Computed values

r²SCAN predicts that Pt2Ag4Zn (I4/mmm) has a magnetic moment of 0.00 μB/formula unit. GGA-PBE gives CsPbLaF6 (Cmcm) a magnetic moment of 0.00 μB/formula unit. r2SCAN+rVV10 predicts that Ca4TeS3 (R3m) has a magnetic moment of 0.00 μB/formula unit. r2SCAN+rVV10 predicts that Cs3Be2Br8 (R-3m) has a magnetic moment of 0.98 μB/formula unit.